Crystal; Space group; Functional; Result
SrSn3Se4; Pm-3m; MS0; "volume of the unit cell (Z = 1) 224.7 Å³; volume per atom 28.09 Å³"
tetragonal SnZn2SiAs4; I-42m; r2SCAN; "unit-cell volume 371.7 Å³; number of formula units Z 2"
triclinic Mo4S6TeSe; P1; rev-vdW-DF2; "unit cell volume 229.9 Å³; number of formula units Z 1"
orthorhombic ZrNa2S3; Immm; rev-vdW-DF2; "unit cell volume 243.6 Å³; number of formula units Z 2"